cubic BiRhSe [P213] was studied in r2SCAN meta-GGA, where its highest linear electro-optical (Pockels) coefficient equals 1.71 pm/V, its max. electro-optic FOM (n³r) equals 241 pm/V, its max. EO figure of merit n³r/εr (εr parallel to the field) equals 6.88 pm/V and its real part of the refractive index equals 5.202.

trigonal MgZnSeS [P3m1] was studied in r2SCAN meta-GGA, where its highest linear electro-optical (Pockels) coefficient equals 1.74 pm/V, its max. electro-optic FOM (n³r) equals 18.7 pm/V and its max. EO figure of merit n³r/εr (εr parallel to the field) equals 2.29 pm/V.

orthorhombic lanthanum hafnium oxynitride [I212121] was studied in r2SCAN meta-GGA, where its highest linear electro-optical (Pockels) coefficient equals 5.10 pm/V, its max. electro-optic FOM (n³r) equals 71.9 pm/V and its max. EO figure of merit n³r/εr (εr parallel to the field) equals 1.60 pm/V.

Within r2SCAN meta-GGA, rhombohedral Bi2ScInO6 [R3] is found to have a highest linear electro-optical (Pockels) coefficient of 16.1 pm/V, a max. electro-optic FOM (n³r) of 199 pm/V and a max. EO figure of merit n³r/εr (εr parallel to the field) of 6.67 pm/V.

Within r2SCAN meta-GGA, monoclinic scandium metaphosphate [Cc] is found to have a highest linear electro-optical (Pockels) coefficient of 1.11 pm/V, a max. electro-optic FOM (n³r) of 4.64 pm/V and a max. EO figure of merit n³r/εr (εr parallel to the field) of 0.73 pm/V.

orthorhombic Ba2Cu2O5 [Pna21] was studied in r2SCAN meta-GGA, where its highest linear electro-optical (Pockels) coefficient equals 5.98 pm/V, its max. electro-optic FOM (n³r) equals 70.6 pm/V and its max. EO figure of merit n³r/εr (εr parallel to the field) equals 6.68 pm/V.

Within r2SCAN meta-GGA, CuAlSiSe4 [I-4] is found to have a highest linear electro-optical (Pockels) coefficient of 3.18 pm/V, a max. electro-optic FOM (n³r) of 54.0 pm/V and a max. EO figure of merit n³r/εr (εr parallel to the field) of 6.39 pm/V.

hexagonal gallium sesquisulfide was studied in r2SCAN meta-GGA, where its highest linear electro-optical (Pockels) coefficient equals 4.16 pm/V, its max. electro-optic FOM (n³r) equals 54.4 pm/V and its max. EO figure of merit n³r/εr (εr parallel to the field) equals 4.98 pm/V.

Within r2SCAN meta-GGA, monoclinic Na2BaSi2O6 [P21] is found to have a highest linear electro-optical (Pockels) coefficient of 0.61 pm/V, a max. electro-optic FOM (n³r) of 2.62 pm/V and a max. EO figure of merit n³r/εr (εr parallel to the field) of 0.29 pm/V.

orthorhombic gallium orthoarsenate [C2221] was studied in r2SCAN meta-GGA, where its highest linear electro-optical (Pockels) coefficient equals 0.37 pm/V, its max. electro-optic FOM (n³r) equals 1.71 pm/V and its max. EO figure of merit n³r/εr (εr parallel to the field) equals 0.36 pm/V.

orthorhombic yttrium oxytungstate [P212121] was studied in r2SCAN meta-GGA, where its highest linear electro-optical (Pockels) coefficient equals 0.23 pm/V, its max. electro-optic FOM (n³r) equals 2.10 pm/V and its max. EO figure of merit n³r/εr (εr parallel to the field) equals 0.12 pm/V.